GaP0.5As0.5/Ge heterojunction, strained to Ge (110) / HSE06 + spin-orbit coupling (remark: this method failed a lab check: barrier for electrons) / ΔEc (second layer relative to the first layer): -0.182 eV
Al0.5In0.5As/Ga0.5625In0.4375As heterojunction, strained to InP (001) / HSE06 + spin-orbit coupling / ΔEc (second layer relative to the first layer): -0.498 eV / ΔEv (first layer relative to the second layer): -0.304 eV / theoretical Eg(first layer): 1.429 eV / theoretical Eg(second layer): 0.627 eV
InSb0.625As0.375/Ga0.5625In0.4375Sb heterojunction, strained to In0.5625Al0.4375Sb (001) / HSE06 + spin-orbit coupling (remark: a layer has next to no gap) / ΔEc (second layer relative to the first layer): 0.292 eV / ΔEv (first layer relative to the second layer): -0.162 eV / theoretical Eg(first layer): -0.034 eV / theoretical Eg(second layer): 0.096 eV
Ga0.9375In0.0625Sb/In0.3125Al0.6875As0.4375Sb0.5625 heterojunction, strained to GaSb (001) / HSE06 + spin-orbit coupling / ΔEc (second layer relative to the first layer): 0.276 eV / ΔEv (first layer relative to the second layer): 0.502 eV / theoretical Eg(first layer): 0.499 eV / theoretical Eg(second layer): 1.277 eV
Si0.25Ge0.65625Sn0.09375/Ge heterojunction, strained to Ge (110) / HSE06 + spin-orbit coupling / ΔEc (second layer relative to the first layer): 0.010 eV / ΔEv (first layer relative to the second layer): -0.026 eV / theoretical Eg(first layer): 0.732 eV / theoretical Eg(second layer): 0.716 eV
Cd0.0625Zn0.9375Se/Cd0.5Zn0.5S heterojunction, strained to GaAs (110) / HSE06 + spin-orbit coupling / ΔEc (second layer relative to the first layer): -0.320 eV / ΔEv (first layer relative to the second layer): 0.628 eV / theoretical Eg(first layer): 2.23 eV / theoretical Eg(second layer): 2.54 eV
MgTe/Mg0.875Hg0.125Te heterojunction, strained to CdTe (001) / HSE06 + spin-orbit coupling / ΔEc (second layer relative to the first layer): -0.282 eV / ΔEv (first layer relative to the second layer): -0.197 eV / theoretical Eg(first layer): 2.935 eV / theoretical Eg(second layer): 2.456 eV
AlSb0.125As0.875/Ga0.75Al0.25As heterojunction, strained to AlSb0.125As0.875 (001) / HSE06 + spin-orbit coupling / ΔEc (second layer relative to the first layer): -0.056 eV / ΔEv (first layer relative to the second layer): -0.247 eV / theoretical Eg(first layer): 1.745 eV / theoretical Eg(second layer): 1.441 eV
Ga0.25Al0.75N/Ga0.375Al0.625N heterojunction, strained to AlN (0001) / HSE06 + spin-orbit coupling / ΔEc (second layer relative to the first layer): -0.185 eV / theoretical Eg(first layer): 5.042 eV / theoretical Eg(second layer): 4.692 eV
Y0.5La0.5GaO3/BaGe0.5Ti0.5O3 heterojunction, strained to SrTiO3 (001) / a dielectric-dependent hybrid + spin-orbit coupling (remark: this method failed a lab check: barrier for electrons) / ΔEc (second layer relative to the first layer): -1.245 eV
Ga0.875In0.125As/Ge heterojunction, strained to GaAs (110) / HSE06 + spin-orbit coupling (remark: this method failed a lab check: barrier for electrons) / ΔEc (second layer relative to the first layer): 0.102 eV
In0.5625Al0.4375As0.875Sb0.125/Ga0.5In0.5As heterojunction, strained to InP (001) / HSE06 + spin-orbit coupling / ΔEc (second layer relative to the first layer): -0.386 eV / ΔEv (first layer relative to the second layer): -0.00159 eV / theoretical Eg(first layer): 1.04 eV / theoretical Eg(second layer): 0.652 eV
Cd0.25Mg0.75S0.9375Se0.0625/Al0.0625Ga0.9375P0.875Sb0.125 heterojunction, strained to Ge (110) / HSE06 + spin-orbit coupling (remark: this method failed a lab check: barrier for electrons) / ΔEc (second layer relative to the first layer): 0.0246 eV
β-Ga1.25Al0.75O3/β-In0.25Al0.75GaO3 heterojunction, strained to β-Ga2O3 (−201) / a dielectric-dependent hybrid + spin-orbit coupling / ΔEc (second layer relative to the first layer): -0.045 eV / theoretical Eg(first layer): 5.731 eV / theoretical Eg(second layer): 5.527 eV
Ga0.0625Al0.9375Sb/InAs heterojunction, strained to Ga0.0625Al0.9375Sb (001) / HSE06 + spin-orbit coupling / ΔEc (second layer relative to the first layer): -1.457 eV / ΔEv (first layer relative to the second layer): 0.136 eV / theoretical Eg(first layer): 1.503 eV / theoretical Eg(second layer): 0.182 eV
Al0.9375In0.0625Sb/Ga0.75In0.25Sb heterojunction, strained to Ga0.75In0.25Sb (001) / HSE06 + spin-orbit coupling / ΔEc (second layer relative to the first layer): -0.718 eV / ΔEv (first layer relative to the second layer): -0.430 eV / theoretical Eg(first layer): 1.47 eV / theoretical Eg(second layer): 0.320 eV
Al0.8125In0.1875Sb/GaSb heterojunction, strained to GaSb (110) / HSE06 + spin-orbit coupling / ΔEc (second layer relative to the first layer): -0.344 eV / ΔEv (first layer relative to the second layer): -0.250 eV / theoretical Eg(first layer): 1.187 eV / theoretical Eg(second layer): 0.593 eV
β-Ga1.75Al0.25O3/β-Al0.25In0.25Ga1.5O3 heterojunction, strained to β-Ga1.75Al0.25O3 (001) / a dielectric-dependent hybrid + spin-orbit coupling / ΔEc (second layer relative to the first layer): -0.216 eV / theoretical Eg(first layer): 5.297 eV / theoretical Eg(second layer): 5.082 eV
β-In0.5Al0.5GaO3/β-In0.25Al0.75GaO3 heterojunction, strained to β-Ga2O3 (001) / a dielectric-dependent hybrid + spin-orbit coupling / ΔEc (second layer relative to the first layer): 0.484 eV / theoretical Eg(first layer): 4.815 eV / theoretical Eg(second layer): 5.496 eV
Ge0.125Si0.875/Sn0.09375Si0.90625 heterojunction, strained to Ge (110) / HSE06 + spin-orbit coupling / ΔEc (second layer relative to the first layer): 0.016 eV / ΔEv (first layer relative to the second layer): -0.049 eV / theoretical Eg(first layer): 0.824 eV / theoretical Eg(second layer): 0.791 eV
Hg0.3125Mg0.6875Se0.6875Te0.3125/In0.3125Al0.6875As0.3125Sb0.6875 on GaSb(110) / HSE06 + spin-orbit coupling (remark: this method failed a lab check: barrier for electrons) / ΔEc (second layer relative to the first layer): 0.800 eV
In0.6875Al0.25Ga0.0625As/InP on InP(001) / HSE06 + spin-orbit coupling / ΔEc (second layer relative to the first layer): 0.124 eV / ΔEv (first layer relative to the second layer): 0.349 eV / theoretical Eg(first layer): 0.911 eV / theoretical Eg(second layer): 1.384 eV
Ga0.8125In0.1875As/In0.4375Al0.1875Ga0.375As heterojunction, strained to GaAs (001) / HSE06 + spin-orbit coupling / ΔEc (second layer relative to the first layer): 0.0151 eV / ΔEv (first layer relative to the second layer): 0.0239 eV / theoretical Eg(first layer): 1.03 eV / theoretical Eg(second layer): 1.07 eV
GaAs/Ga0.5625In0.4375P heterojunction, strained to GaAs (001) / HSE06 + spin-orbit coupling / ΔEc (second layer relative to the first layer): 0.191 eV / ΔEv (first layer relative to the second layer): 0.460 eV / theoretical Eg(first layer): 1.304 eV / theoretical Eg(second layer): 1.955 eV